First-principles data

m-hafnium dioxide, (Sr_Hf + In_Hf) complex
functional: PBE0
remark: the host may rearrange around In_Hf–Sr_Hf(-1)
metastable charge-state transition level (2-/-) referenced to the VBM: 2.08 eV